formula & method & remark & n-SBH [eV] & p-SBH [eV] \\
\hline
Pnnm CuSe2(101) on Fd-3m Ge(100) & r²SCAN+rVV10 with HSE06 band edges & this method failed a lab check: a barrier's change between two metals on one substrate & 0.55 & 0.12 \\
PdTe2/β-Ga2O3(001) Schottky contact & r²SCAN with HSE06 band edges & this method failed its lab check & 1.05 & 3.14 \\